First-principles data

Y3Ir2Pd (Cmmm, no. 65) | r2SCAN | plasma frequency ωp: 5.13 eV | r.m.s. Fermi speed: 7.45 ×10⁵ m/s | ρ0λ product: 14.3 ×10⁻¹⁶ Ω m² | min. plasma freq.: 3.83 eV | largest intraband plasma frequency: 5.85 eV | best-axis ρλ: 11.3 ×10⁻¹⁶ Ω m²
Ru4NiAl5 (P4/mmm, no. 123) | HSE06 (remark: doubtful: it includes the strain energy of another functional's geometry) | formation energy: -0.83 eV per atom
La-Si-Al-O-N glass (cation ratio La:Si:Al = 36:34:30, N/(N+O) = 0.15) | r²SCAN+rVV10 (remark: a learned potential made the glass) | mass density: 4.26 g/cc
Mg3Y2Zr (P4/mmm, no. 123) | r2SCAN (remark: doubtful) | electrical resistivity at 300 K: 90.7 uOhm cm
Y6Se3S2 (R-3m) | r²SCAN+rVV10 | 4d-projected local density of states at the Fermi level per eV per yttrium atom: 0.65 | 4p-projected local density of states at the Fermi level per eV per selenium atom: 0.062 | 3p-projected local density of states at the Fermi level per eV per sulfur atom: 0.087
Cu3Fe4AuO8 (R-3m) | r²SCAN+U | formation energy: -1.22 eV per atom
HfZrMoRh (F-43m, no. 216) | PBEsol (remark: without LO-TO splitting) | highest optical phonon frequency at Γ: 197 cm⁻¹
monoclinic BaBiO3 (C2/m), (31-1) surface | r2SCAN (remark: with the NH3 split) | adsorption energy of NH3 at a cation site: -1.03 eV
Y4Co2NiGa (Pmm2, no. 25) | PET-OMat-S (machine-learned potential) | Hill shear modulus: 23.78 GPa | polycrystalline Young's modulus (Hill): 64.27 GPa | maximum zone-centre vibrational frequency of the computational cell: 224.2 cm⁻¹ | mixing energy relative to Y4Co3Ga and Y4Ni3Ga in the Pmm2 structure: 5.005 meV atom⁻¹ | ν (Hill average): 0.351 | longitudinal wave speed cL in a polycrystal: 4.173 km/s
Ac2H4Se (R-3m, no. 166) | r²SCAN + SOC | r2SCAN Eg w/ SOC: 3.19 eV
V3Cu (Cmmm, no. 65) | r2SCAN (remark: metallic, and in good metals electrons carry most of the heat) | carrier thermal conductivity at 300 K according to the Wiedemann–Franz law: 28 W m⁻¹ K⁻¹ | K/G: 3.11 | speed of sound (longitudinal): 6.13 km/s | transverse elastic wave velocity vt: 2.91 km/s | mean acoustic wave velocity: 3.27 km/s | Debye temperature: 417 K | minimum phonon thermal conductivity: 1.2 W m⁻¹ K⁻¹
C8H16N2NiS2 (C2/c, no. 15) | r²SCAN+rVV10 | mean Bader charge on nitrogen atoms: -1.04 e | mean Bader charge on hydrogen atoms: 0.04 e | mean Bader charge on nickel atoms: 0.66 e | mean Bader charge on carbon atoms: 0.20 e | mean Bader charge on sulfur atoms: -0.43 e